Computed values

[r2SCAN+rVV10] BeAl2SiN4 (I-4): ρ = 3.27 g/cm3, cohesive energy per atom = 5.95 eV per atom
[r2SCAN+rVV10] Ca[B(OH)4]2 (P-1): ρ = 2.33 g/cm3 [observed: density 2.14 g/cm³ (frolovite)]
[DFT (r2SCAN)] ZrTiN2 (P4/mmm): ρ = 6.35 g/cm3, energy relative to the most stable decomposition products = 87 meV/atom, cohesive energy per atom = 6.85 eV per atom, total density of states (TDOS) at EF = 0.41 per eV per atom
[r2SCAN+rVV10] Al-Ba-O glass (cation ratio Al:Ba = 75:25) (remark: a learned potential made the glass): mass density = 3.798 g/cm3, Young's modulus E = 83.121 GPa, average cation coordination number = 5.074, mean nearest-neighbour bond distance = 2.184 Å, energy of formation ΔEf = -3.247 eV per atom
[DFT (r2SCAN)] In1 O5 Rh1 Ti1 (P-1, triclinic): ρ = 6.11 g/cm3, cohesive energy per atom = 5.39 eV per atom
[DFT (r2SCAN)] pyrite-type PdN2 (Pa-3, cubic): ρ = 7.02 g/cm3, energy relative to the most stable decomposition products = 433 meV/atom, cohesive energy per atom = 4.14 eV per atom, total density of states (TDOS) at EF = 0.04 per eV per atom
[DFT (PBEsol)] L12 FePt3 (Pm-3m), -0.8% biaxial strain in the (001) plane (remark: not the ground state): ρ = 18.69 g/cm3, mean nearest-neighbour (NN) spacing = 2.705 Å, shortest Fe–X distance (X in the first shell) = 2.705 Å, distance from iron to the furthest atom in its first coordination sphere = 2.729 Å, strain component in the direction normal to (001) = 0.922 % [observed: unstrained FePt3 (isoferroplatinum, Pm-3m): density 18.41 g/cm³ (calculated from X-ray cell)]
[r2SCAN+rVV10] BaSr3Zn4Sn19 (R3c): ρ = 5.68 g/cm3, energy relative to the most stable decomposition products = 58 meV/atom, cohesive energy per atom = 3.24 eV per atom
[DFT (r2SCAN)] Ba1 Ga1 N1 Ta3 (P4/nmm, tetragonal): ρ = 9.44 g/cm3, energy relative to the most stable decomposition products = 238 meV/atom, cohesive energy per atom = 6.03 eV per atom, total density of states (TDOS) at EF = 0.79 per eV per atom
[r2SCAN+rVV10] germanium-antimony-selenium glass (19 at.% Ge, 25 at.% Sb and 56 at.% Se) (remark: a learned potential made the glass): mass density = 4.919 g/cm3, Young's modulus E = 20.555 GPa, average coordination number Z = 2.683, mean nearest-neighbour bond distance = 2.551 Å, energy of formation ΔEf = -0.161 eV per atom
[DFT (r2SCAN)] WRu (P63/mmc), no spin: ρ = 16.10 g/cm3, cohesive energy per atom = 7.04 eV per atom, total density of states (TDOS) at EF = 0.663 per eV per atom
[DFT (r2SCAN)] Sr2Cu2ZrSe5 (C2/m): ρ = 5.58 g/cm3, energy relative to the most stable decomposition products = 7 meV/atom, cohesive energy per atom = 4.45 eV per atom
[DFT (r2SCAN)] Ho8Bi3O8Te (P4/mmm): ρ = 9.38 g/cm3, energy relative to the most stable decomposition products = 1 meV/atom, total density of states (TDOS) at EF = 0.09 per eV per atom
[r2SCAN+rVV10] Se6 Ta2 V1 (C2/m, monoclinic): ρ = 7.14 g/cm3
[DFT (r2SCAN)] B1 Hf2 Ir6 (Fm-3m, cubic): ρ = 19.39 g/cm3, energy relative to the most stable decomposition products = -133 meV/atom, cohesive energy per atom = 7.77 eV per atom, total density of states (TDOS) at EF = 0.34 per eV per atom
[r2SCAN+rVV10] Al2 Bi1 Se5 (P1, triclinic): ρ = 4.95 g/cm3, energy relative to the most stable decomposition products = 60 meV/atom, cohesive energy per atom = 3.64 eV per atom
[hybrid DFT (HSE06)] KNa2TlBr2Cl2 (P2/m): ρ = 3.600 g/cm3, mean nearest-neighbour (NN) spacing = 3.034 Å, unit-cell parameter a = 7.563 Å, lattice parameter b = 4.351 Å, c-axis lattice parameter = 7.715 Å, β (conventional cell) = 109.1 °
[DFT (r2SCAN)] CuGa3O6 (Ia-3): ρ = 6.19 g/cm3, energy relative to the most stable decomposition products = 53 meV/atom, cohesive energy per atom = 4.61 eV per atom
[DFT (r2SCAN)] NdMo6As2S6 (R-3): ρ = 6.18 g/cm3, energy relative to the most stable decomposition products = 160 meV/atom, total density of states (TDOS) at EF = 0.42 per eV per atom
[DFT (PBEsol)] K3 Sc7 Se15 Zr3 (Cm, monoclinic): ρ = 4.51 g/cm3, energy relative to the most stable decomposition products = 47 meV/atom, total density of states (TDOS) at EF = 0.30 per eV per atom
[r2SCAN+D3(BJ)] C10H10I4N2Zn (P2_1/c, monoclinic): ρ = 2.843 g/cm3, mean nearest-neighbour (NN) spacing = 1.375 Å, unit-cell parameter a = 8.005 Å, lattice parameter b = 21.91 Å, c-axis lattice parameter = 10.20 Å, β (conventional cell) = 107.3 °
[r2SCAN+rVV10] amorphous Si65Al13Y13B9 oxide (remark: a learned potential made the glass): mass density = 2.698 g/cm3, Young's modulus E = 65.092 GPa, average cation coordination number = 4.194, mean nearest-neighbour bond distance = 1.760 Å, energy of formation ΔEf = -3.070 eV per atom
[r2SCAN+rVV10] IGZO glass (In:Zn:Ga = 54:39:7) (remark: a learned potential made the glass): mass density = 6.347 g/cm3, Young's modulus E = 100.466 GPa, average cation coordination number = 4.961, mean nearest-neighbour bond distance = 2.085 Å, energy of formation ΔEf = -1.705 eV per atom
[DFT (r2SCAN)] Ca1 Ge1 Hf1 O5 (C2/c, monoclinic): ρ = 5.81 g/cm3